Simulation summary

DFT-r2SCAN run on Ga2AlCu4BS8 in #5 finished: unit cell volume (32 atoms) = 555.0 Å³
DFT-PBEsol run on Ti5Ni7 in P-3m1 finished: unit-cell volume (Z = 1) = 150.8 Å³